DFT results

| Crystal | Symmetry | Case | Method | Result |
|---|---|---|---|---|
| ordered Co2Sn1.5Ge1.5Te3 | R-3, No. 148 | temperature: 300 | r²SCAN | max. principal κ_L (300 K, BTE, r2SCAN) 3.72 W/m·K; mean κ_lat at 300 K with no phonon–isotope scattering (r2SCAN phonon BTE) 3.47 W/m·K; four-phonon (4ph) share of scattering among the phonons responsible for heat transport at 300 K from the Peierls–Boltzmann equation in r2SCAN 6.0 %; phonon mean free path at which the normalized cumulative κ_L reaches 0.5 (BTE with r2SCAN, T = 300 K) 84.1 nm; lattice thermal conductivity along the a axis at 300 K from the Boltzmann transport equation with r2SCAN 3.24 W/m·K; phonon thermal conductivity along b at 300 K from r²SCAN Boltzmann transport calculations 3.24 W/m·K |
| KSrBi | Pnma, No. 62 | temperature: 300 | r2SCAN+rVV10 | max. principal κ_L (300 K, BTE, r2SCAN) 1.17 W/m·K; mean κ_lat at 300 K with no phonon–isotope scattering (r2SCAN phonon BTE) 0.96 W/m·K; four-phonon (4ph) share of scattering among the phonons responsible for heat transport at 300 K from the Peierls–Boltzmann equation in r2SCAN 9.1 %; phonon mean free path at which the normalized cumulative κ_L reaches 0.5 (BTE with r2SCAN, T = 300 K) 27.5 nm; lattice thermal conductivity along the a axis at 300 K from the Boltzmann transport equation with r2SCAN 0.67 W/m·K; phonon thermal conductivity along b at 300 K from r²SCAN Boltzmann transport calculations 1.17 W/m·K |
| BaCaMgSb2 | Cmc2_1, No. 36 | - | r2SCAN+rVV10 | max. principal κ_L (300 K, BTE, r2SCAN) 2.80 W/m·K |
| MgGa2N2 | R-3m, No. 166 | temperature: 300 | r²SCAN | max. principal κ_L (300 K, BTE, r2SCAN) 23.06 W/m·K; mean κ_lat at 300 K with no phonon–isotope scattering (r2SCAN phonon BTE) 23.94 W/m·K; four-phonon (4ph) share of scattering among the phonons responsible for heat transport at 300 K from the Peierls–Boltzmann equation in r2SCAN 3.7 %; phonon mean free path at which the normalized cumulative κ_L reaches 0.5 (BTE with r2SCAN, T = 300 K) 50.7 nm; lattice thermal conductivity along the a axis at 300 K from the Boltzmann transport equation with r2SCAN 23.00 W/m·K; phonon thermal conductivity along b at 300 K from r²SCAN Boltzmann transport calculations 23.00 W/m·K |
| zinc telluride | - | - | r²SCAN | max. principal κ_L (300 K, BTE, r2SCAN) 19.22 W/m·K |
| moissanite-6H (silicon carbide) | - | - | r²SCAN | max. principal κ_L (300 K, BTE, r2SCAN) 420.91 W/m·K; r2SCAN isotope effect P = (κ_pure − κ_nat)/κ_nat on the lattice thermal conductivity at 300 K 12.8 % |
| AgCuZnSiTe4 | I-4, No. 82 | - | r2SCAN+rVV10 | max. principal κ_L (300 K, BTE, r2SCAN) 2.97 W/m·K |
| HfWRe2N6 | C222_1, No. 20 | - | r²SCAN | max. principal κ_L (300 K, BTE, r2SCAN) 48.24 W/m·K |
| CuMg2AlSe4 | I-42m, No. 121 | - | r2SCAN+rVV10 | max. principal κ_L (300 K, BTE, r2SCAN) 6.01 W/m·K; κ_L enhancement of the isotopically pure crystal over natural abundance at 300 K in r2SCAN with van der Waals interactions 2.0 % |
| BeGaAlTe4 | I-4, No. 82 | - | r²SCAN | max. principal κ_L (300 K, BTE, r2SCAN) 8.74 W/m·K |